{"formula": "Ni3B", "sg": "Pnma", "xc": "DFT (PBEsol)", "calculated band gap Eg [eV]": 0.00, "measured": "band gap 0 eV (a metal, no gap)"}
{"formula": "Mg2SnSiN4", "sg": "I-4", "case": "-1.5% biaxial strain in the (001) plane", "xc": "DSH", "calculated band gap Eg [eV]": 4.15}
{"formula": "Sc5Sn3P", "sg": "P6_3/mcm", "xc": "HSE06 hybrid DFT", "calculated band gap Eg [eV]": 0.00}
{"formula": "La2Cu2SnSi", "sg": "P-6m2", "xc": "HSE06 hybrid DFT", "calculated band gap Eg [eV]": 0.00}